Calculated properties

Within DFT (PBEsol), rock-salt CaS (+0.8% (111) biaxial strain) is found to have a frequency of the lowest Γ-point optical mode (negative values denote imaginary frequencies) of 224.4 cm^-1, a mean phonon thermal conductivity κ_ph at a temperature of 300 K of 25.30 W m-1 K-1, a κ_L (⊥ c, 300 K) of 25.29 W m-1 K-1, a κ_ph ∥ c at 300 K of 25.33 W m-1 K-1 and an average lattice thermal conductivity of the isotopically pure crystal at 300 K of 27.17 W m-1 K-1.
Within PET-OMat-S (machine-learned potential), rhombohedral PtGeO2 [R-3m] is found to have a frequency of the lowest Γ-point optical mode (negative values denote imaginary frequencies) of 90.15 cm^-1.
Within vdW-DF-C09, tetragonal TaRu2Al [P4/mmm] is found to have a frequency of the lowest Γ-point optical mode (negative values denote imaginary frequencies) of 139.5 cm^-1.
L12 ScAl3 [Pm-3m] was studied in r2SCAN meta-GGA, where its frequency of the lowest Γ-point optical mode (negative values denote imaginary frequencies) equals 242.7 cm^-1, its e-ph coupling constant equals 0.201 and its electron MFP at 300 K equals 22.66 nm.
orthorhombic ordered Ge0.5Si0.5O2 [Cmmm] (-1.5% (001) biaxial strain) was studied in DFT (PBEsol), where its frequency of the lowest Γ-point optical mode (negative values denote imaginary frequencies) equals 177.0 cm^-1 and its average high-frequency dielectric constant equals 3.852.
trigonal CuRh [P-3m1] (in the unit cell of RuRh) was studied in r2SCAN meta-GGA, where its frequency of the lowest Γ-point optical mode (negative values denote imaginary frequencies) equals 72.70 cm^-1.
cubic diamond (C) (-0.8% (001) biaxial strain) was studied in DFT (PBEsol), where its frequency of the lowest Γ-point optical mode (negative values denote imaginary frequencies) equals 1320 cm^-1, its mean phonon thermal conductivity κ_ph at a temperature of 300 K equals 2525 W m-1 K-1, its κ_L (⊥ c, 300 K) equals 2512 W m-1 K-1, its κ_ph ∥ c at 300 K equals 2551 W m-1 K-1 and its average lattice thermal conductivity of the isotopically pure crystal at 300 K equals 3462 W m-1 K-1. In experiments on unstrained C (diamond, Fd-3m), the thermal conductivity is 19.5 W/(cm K) (300 K) and the thermal conductivity is 2000 W/(m K).
rhombohedral ordered Mg0.5Zn0.5O [R-3m] (+0.75% (11-20) biaxial strain) was studied in DFT (PBEsol), where its frequency of the lowest Γ-point optical mode (negative values denote imaginary frequencies) equals 155.4 cm^-1 and its κ_L (⊥ c, 300 K) equals 10.37 W m-1 K-1.
Within DFT (PBE), GeSi2 [I-4m2] (-2% uniaxial strain along [001]) is found to have a frequency of the lowest Γ-point optical mode (negative values denote imaginary frequencies) of 98.20 cm^-1.
trigonal BeZn2S3 [P3m1] was studied in PET-OMat-S+D3(BJ) (machine-learned potential), where its frequency of the lowest Γ-point optical mode (negative values denote imaginary frequencies) equals 62.19 cm^-1, its mean phonon thermal conductivity κ_ph at a temperature of 300 K equals 22.27 W m-1 K-1, its κ_L (⊥ c, 300 K) equals 23.42 W m-1 K-1, its κ_ph ∥ c at 300 K equals 19.95 W m-1 K-1 and its average lattice thermal conductivity of the isotopically pure crystal at 300 K equals 23.58 W m-1 K-1.
Within DFT (PBEsol), alpha-B [R-3m] (-2.4% (10-10) biaxial strain) is found to have a frequency of the lowest Γ-point optical mode (negative values denote imaginary frequencies) of 486.4 cm^-1, a mean phonon thermal conductivity κ_ph at a temperature of 300 K of 126.0 W m-1 K-1, a κ_L (⊥ c, 300 K) of 99.54 W m-1 K-1, a κ_ph ∥ c at 300 K of 179.0 W m-1 K-1 and an average lattice thermal conductivity of the isotopically pure crystal at 300 K of 148.4 W m-1 K-1. Experimentally, unstrained B (phase not stated) has a thermal conductivity of 27.7 W/(m K) (300 K). Experimentally, unstrained B (rhombic) has a thermal conductivity of 27.4 W/(m K) (298 K). Experimentally, unstrained B (β-rhombohedral, R-3m) has a thermal conductivity of 0.276 W/(cm K) (polycrystal, 300 K, recommended value, high purity).
Within DFT (PBEsol), trigonal Ca3Sb2 [P-3m1] is found to have a frequency of the lowest Γ-point optical mode (negative values denote imaginary frequencies) of 80.50 cm^-1, a mean phonon thermal conductivity κ_ph at a temperature of 300 K of 2.212 W m-1 K-1, a κ_L (⊥ c, 300 K) of 2.245 W m-1 K-1, a κ_ph ∥ c at 300 K of 2.146 W m-1 K-1 and an average lattice thermal conductivity of the isotopically pure crystal at 300 K of 2.225 W m-1 K-1.